DFT results

compound & space group & method & result \\
\hline
β-Sn3N4 & P63/m & PBE+D3(BJ) & cell volume V (Z = 2) 236.1 Å³ \\
ordered SrS0.75Se0.25 & Pm-3m, no. 221 & PET-MAD-S 1.6+D3(BJ) (machine-learned potential) & cell volume V 223.6 Å³; number of atoms in the cell 8; volume per atom 27.96 Å³ \\
LaRhIn2 & Cmcm & r2SCAN & cell volume V 371.7 Å³; number of formula units Z 4; volume per atom 23.23 Å³ \\
ordered Mg0.5Zn0.5O & P-4m2, no. 115 & rigid-ion Morse (force field) & cell volume V (8 atoms) 95.08 Å³ \\
hafnium tantalum nitride (HfTa5N6) & P-6m2, no. 187 & HSE06 & cell volume V 127.7 Å³; number of atoms in the cell 12 \\
Sc4AsTe3 & Cmmm, no. 65 & PBEsol & cell volume V 373.6 Å³; number of formula units Z 2; volume per atom 23.35 Å³ \\
SiB2O5 & C2, no. 5 & PBE & cell volume V 753.3 Å³; number of atoms in the cell 32; volume per atom 23.54 Å³ \\
InGaPAs & P2221 & r²SCAN0 & cell volume V (8 atoms) 189.8 Å³; volume per atom 23.72 Å³ \\
tin lead silicide (SnPb6Si) & P3m1, no. 156 & r2SCAN & cell volume V 303.9 Å³; number of formula units Z 1 \\
1T-TaS2 & - & rVV10 & cell volume V (Z = 1) 59.72 Å³; volume per atom 19.91 Å³ \\
delafossite ScCuO2 & R-3m, no. 166 & PET-MAD-S 1.6 (machine-learned potential) & cell volume V (hexagonal axes, Z = 3) 152.5 Å³ \\
cesium aluminum iodide (CsAlI4) & P6_3mc, no. 186 & r²SCAN+rVV10 & cell volume V 597.4 Å³; number of atoms in the cell 12 \\
Si3C2Ge & P3m1 & PET-OMAD-S (machine-learned potential) & cell volume V 77.86 Å³; number of formula units Z 1 \\
intermetallic Zr4Ag3Pt5Sn4 & P-43m, no. 215 & PET-OMat-S (machine-learned potential) & cell volume V (16 atoms) 305.2 Å³ \\
LaBe & Pm-3m & LDA & cell volume V (Z = 1) 43.38 Å³ \\
potassium copper tin selenide (KCuSnSe3) & C2/c, no. 15 & r²SCAN+rVV10 & cell volume V (Z = 16) 2634 Å³; volume per atom 27.44 Å³ \\